First-principles data

Formula  Symmetry  Theory  Result  expt.
Rh₃PbBi₂  P6/mmm, No. 191  r²SCAN  D_calc 12.05 g cm⁻³; ΔE vs. competing phases 143 meV per atom; cohesive energy E_c 4.00 eV/atom; density of states at the Fermi level 0.76 per eV per atom  -
LaCeAl₂O₆  R32, No. 155  r²SCAN  D_calc 6.58 g cm⁻³; ΔE vs. competing phases 0 meV per atom; cohesive energy E_c 6.81 eV/atom  -
Cs₅GdS₄  I222, No. 23  PBE  D_calc 3.44 g cm⁻³; ΔE vs. competing phases 23 meV per atom; cohesive energy E_c 3.28 eV/atom  -
Ni₃Fe₂O₆  C2/m, No. 12  r²SCAN+U  D_calc 5.81 g cm⁻³  -
Cs₄Pb₄Sn₅  I4mm, No. 107  PBE  D_calc 5.20 g cm⁻³; ΔE vs. competing phases -4 meV per atom; cohesive energy E_c 2.58 eV/atom  -
CsCuCl₃  Pbcn, No. 60  r²SCAN  D_calc 3.59 g cm⁻³; ΔE vs. competing phases -15 meV per atom; cohesive energy E_c 3.10 eV/atom  -
TiTaS₄  Cm, No. 8  r²SCAN+rVV10  D_calc 5.04 g cm⁻³; ΔE vs. competing phases 96 meV per atom; cohesive energy E_c 5.53 eV/atom; density of states at the Fermi level 0.18 per eV per atom  -
EuBeSi₂N₄  P6̄2c, No. 190  r²SCAN  D_calc 4.74 g cm⁻³; ΔE vs. competing phases -43 meV per atom; cohesive energy E_c 5.74 eV/atom  -
AcMn₂As₂  I4/mmm, No. 139  r²SCAN  D_calc 7.47 g cm⁻³; ΔE vs. competing phases -6 meV per atom; cohesive energy E_c 4.08 eV/atom; density of states at the Fermi level 0.41 per eV per atom  -
LiCoGeO4  P4122  r²SCAN+U  D_calc 5.16 g cm⁻³; ΔE vs. competing phases -44 meV per atom  -
MgTiNi2Si2  P21/m  r²SCAN  D_calc 5.06 g cm⁻³; ΔE vs. competing phases 18 meV per atom; cohesive energy E_c 4.80 eV/atom; density of states at the Fermi level 0.48 per eV per atom  -
Mn₂Ni₄GaGe  P4/mmm, No. 123  r²SCAN  D_calc 8.44 g cm⁻³; ΔE vs. competing phases 0 meV per atom; cohesive energy E_c 4.32 eV/atom; density of states at the Fermi level 0.36 per eV per atom  -
K₂CoF₅  P4/mmm, No. 123  r²SCAN+U  D_calc 2.87 g cm⁻³; ΔE vs. competing phases 27 meV per atom  -
Hg₄Sc₂O₅  C2/m, No. 12  r²SCAN  D_calc 8.86 g cm⁻³; cohesive energy E_c 4.03 eV/atom  -
AgNiF6  P-1  r²SCAN+U  D_calc 4.75 g cm⁻³; ΔE vs. competing phases 30 meV per atom  -
InSeCl  P3m1  r²SCAN+rVV10  D_calc 4.79 g cm⁻³; cohesive energy E_c 3.22 eV/atom  InSeCl (CdCl2 type, R-3m): density 4.52 g/cm³ (experimental density, not X-ray)
SrCaVO₄  I4mm, No. 107  r²SCAN+U  D_calc 4.51 g cm⁻³; ΔE vs. competing phases 43 meV per atom  -
Li₃SbS₄  R3c, No. 161  r²SCAN  D_calc 2.60 g cm⁻³; ΔE vs. competing phases 48 meV per atom; cohesive energy E_c 3.33 eV/atom  -
Mn₂ZnSb₂  P4₂/nmc, No. 137  r²SCAN+rVV10  D_calc 5.72 g cm⁻³; ΔE vs. competing phases 109 meV per atom; cohesive energy E_c 2.92 eV/atom  -
La₃FeSb₆  Cmme, No. 67  r²SCAN  D_calc 6.80 g cm⁻³; ΔE vs. competing phases 53 meV per atom; cohesive energy E_c 4.05 eV/atom; density of states at the Fermi level 0.32 per eV per atom  -
Mn6As2Se3  R3m  r²SCAN+rVV10  D_calc 5.69 g cm⁻³; ΔE vs. competing phases 32 meV per atom; cohesive energy E_c 3.84 eV/atom  -
Ag₂PSe₃  R3̄, No. 148  r²SCAN+D4  D_calc 5.98 g cm⁻³; ΔE vs. competing phases 45 meV per atom  -
NiMnS₂  R3̄m, No. 166  r²SCAN  D_calc 4.77 g cm⁻³; cohesive energy E_c 4.21 eV/atom  -
LuZn3  Cmcm  r²SCAN  D_calc 8.83 g cm⁻³; cohesive energy E_c 2.51 eV/atom; density of states at the Fermi level 0.47 per eV per atom  -
Cs2LiAgPo2  Pmma  r²SCAN+rVV10  D_calc 5.65 g cm⁻³; ΔE vs. competing phases 35 meV per atom; cohesive energy E_c 2.72 eV/atom  -
ZrCl₂  C2/m, No. 12  r²SCAN+D4  D_calc 3.78 g cm⁻³; density of states at the Fermi level 0.25 per eV per atom  -
Mn₄AuAl  P4/mmm, No. 123  r²SCAN  D_calc 8.16 g cm⁻³; ΔE vs. competing phases 27 meV per atom; cohesive energy E_c 3.58 eV/atom; density of states at the Fermi level 0.25 per eV per atom  -
Y₂ScGe₂  Immm, No. 71  r²SCAN  D_calc 5.27 g cm⁻³; ΔE vs. competing phases 88 meV per atom; cohesive energy E_c 4.88 eV/atom; density of states at the Fermi level 0.42 per eV per atom  -
Ba₂CoOsO₆  C2/m, No. 12  r²SCAN  D_calc 7.65 g cm⁻³; ΔE vs. competing phases -31 meV per atom; cohesive energy E_c 5.50 eV/atom  -
Tl3VSe4  I-43m  r²SCAN+rVV10  D_calc 7.05 g cm⁻³; ΔE vs. competing phases -48 meV per atom; cohesive energy E_c 3.48 eV/atom  -
Ca₃AlN  P6₃/mmc, No. 194  PBE  D_calc 2.12 g cm⁻³; ΔE vs. competing phases 101 meV per atom; cohesive energy E_c 3.35 eV/atom; density of states at the Fermi level 0.53 per eV per atom  -
Sr3Al2Si2  Immm  r²SCAN  D_calc 3.16 g cm⁻³; ΔE vs. competing phases -42 meV per atom; cohesive energy E_c 3.61 eV/atom; density of states at the Fermi level 0.27 per eV per atom  -